Simulation summary

At the r²SCAN level, YMgZr (Pmmn) shows a conventional cell volume (6 atoms) of 158.5 Å³.

According to PET-OMAD-S (machine-learned potential), ZrPtSi (Pnma) has a conventional cell volume (Z = 4) of 192.6 Å³ and a volume per atom of 16.05 Å³.

According to vdW-DF-cx, WPtMo₂S₈ (P6̄m2) has a conventional cell volume of 213.8 Å³, a number of atoms in the cell of 12 and a volume per atom of 17.82 Å³.

At the HSE06 level, SrLaMgTaO₆ (Pc) shows a conventional cell volume (Z = 2) of 253.8 Å³.

At the PET-OMAD-S+D3(BJ) (machine-learned potential) level, Cu₄Mg₂SiGeS₈ (Amm2) shows a conventional cell volume of 575.7 Å³ and a number of atoms in the cell of 32.

At the PBE+U level, Ni₂ZnP₂O₈ (Fddd) shows a conventional cell volume of 1189 Å³ and a number of formula units Z of 8.

According to PBEsol, Na3Mn2BiO6 (C2/m) has a conventional cell volume (Z = 2) of 292.6 Å³.

According to PET-MAD-S 1.6 (machine-learned potential), ScF₃ (P6₃/mmc) has a conventional cell volume of 78.90 Å³ and a number of atoms in the cell of 8.

According to r²SCAN, MgAlSbTe (Cm) has a conventional cell volume of 251.5 Å³ and a number of atoms in the cell of 8.

According to r²SCAN, MoRu₃ (P6₃/mmc) has a conventional cell volume of 111.8 Å³ and a number of atoms in the cell of 8.

At the LDA level, YZrCu₂Al₂ (P6̄m2) shows a conventional cell volume (6 atoms) of 104.4 Å³.

According to r²SCAN, Hf₃TiRh₂ (P4/mmm) has a conventional cell volume of 108.2 Å³ and a number of atoms in the cell of 6.

At the r²SCAN level, SrCdSn₂O₆ (R3) shows a conventional cell volume (hexagonal axes) of 414.3 Å³ and a number of formula units Z of 3.

According to LDA, Pb₂MgS₃ (P3̄m1) has a conventional cell volume (Z = 1) of 133.4 Å³.

According to PBE+U, GeV₂O₄ (I2₁2₁2₁) has a conventional cell volume of 641.2 Å³ and a number of atoms in the cell of 56.

At the r²SCAN+D3(BJ)-ATM level, Ta₅Nb (P2/m) shows a conventional cell volume (Z = 1) of 107.4 Å³ and a volume per atom of 17.90 Å³.

According to SevenNet-0 (machine-learned potential), SbGaF₆ (R3̄) has a conventional cell volume (hexagonal axes) of 380.7 Å³, a number of atoms in the cell of 24 and a volume per atom of 15.86 Å³.

According to RPBE, 4H diamond (C) (P6₃/mmc) has a conventional cell volume (8 atoms) of 46.31 Å³.

According to rVV10, C₄H₅N₃O₂ (P1) has a conventional cell volume (14 atoms) of 129.7 Å³.

According to HSE06, rutile SnO₂ has a conventional cell volume of 72.31 Å³ and a number of formula units Z of 2.

At the PET-MAD-S 1.6 (machine-learned potential) level, InAgBr₂ (R3m) shows a conventional cell volume (hexagonal axes, Z = 3) of 452.8 Å³.

According to r²SCAN+U, Mn₂TaMoO₆ (R3) has a conventional cell volume (hexagonal axes) of 355.8 Å³ and a number of atoms in the cell of 30.

At the r²SCAN level, FeGa₂N₃ (Pmn2₁) shows a conventional cell volume of 271.7 Å³ and a number of formula units Z of 4.

According to vdW-DF2, CuO (P4/nmm) has a conventional cell volume (Z = 2) of 55.28 Å³.

At the OFR2 level, Y₂MoNbSi₂ (P4̄m2) (remark: doubtful) shows a conventional cell volume of 118.6 Å³, a number of formula units Z of 1 and a volume per atom of 19.77 Å³.

According to PBEsol, Co₃Ni (P6̄m2) has a conventional cell volume of 41.50 Å³, a number of atoms in the cell of 4 and a volume per atom of 10.38 Å³.

According to r²SCAN, alpha′-Ag3In (Pm-3m) has a conventional cell volume of 73.36 Å³ and a number of formula units Z of 1.

At the r²SCAN level, TaMo₂Cu₆Al₃ (Cmmm) shows a conventional cell volume (24 atoms) of 318.9 Å³.

According to r²SCAN, MgHgSe2 (Pmn21) has a conventional cell volume of 222.0 Å³, a number of atoms in the cell of 8 and a volume per atom of 27.75 Å³.

At the PBE+D3 level, Li₃AlGa₂O₆ (C2/m) shows a conventional cell volume (Z = 2) of 198.6 Å³.

At the r²SCAN level, AcHgH₂F₈ (P1̄) shows a conventional cell volume of 152.8 Å³ and a number of atoms in the cell of 12.

According to r²SCAN+rVV10, C₄H₈Cl₄N₃O₂P₃ (Cc) has a conventional cell volume of 1269 Å³ and a number of formula units Z of 4.